{"compound": "HfMo₂/6H-SiC (0001) contact", "method": "r²SCAN with HSE06 band edges", "remark": "this method failed its lab check", "electron barrier [eV]": 0.73, "hole barrier [eV]": 2.18}
{"compound": "NiSi on Si(110), with segregated As", "method": "r²SCAN with HSE06 band edges", "remark": "this method failed its lab check", "electron barrier [eV]": 0.31, "hole barrier [eV]": 0.80}
{"compound": "Ni₄B₃/SiGe (001) contact", "method": "r²SCAN with HSE06 band edges", "remark": "this method failed its lab check", "electron barrier [eV]": 0.72, "hole barrier [eV]": 0.32}
{"compound": "interface between Rh (111) and YF₃ (001)", "method": "r²SCAN+rVV10 with HSE06 band edges", "electron barrier [eV]": 4.69}